With r2SCAN, we obtain for YCo4B [P6/mmm] a density ρ of 7.54 g/cm^3 and a cohesive energy of 5.07 eV/atom.

Calculations on ZrTe [P63/mmc] with r²SCAN+rVV10 yield a density ρ of 7.60 g/cm^3, an energy relative to competing phases of 55 meV/atom, a cohesive energy of 5.26 eV/atom and a DOS at the Fermi level of 0.33 per eV per atom.

Calculations on ZrTiHf2N4 [I-4m2] with r2SCAN yield a density ρ of 10.16 g/cm^3, an average nearest-neighbor distance of 2.231 Å, a unit-cell edge length a of 4.486 Å, a c-axis length of 8.969 Å and a Hf-site bond length averaged over the 6 nearest neighbours of 2.238 Å.

With r²SCAN+rVV10, we obtain for LiCaSb [Pnma] a density ρ of 3.86 g/cm^3 and a cohesive energy of 3.32 eV/atom.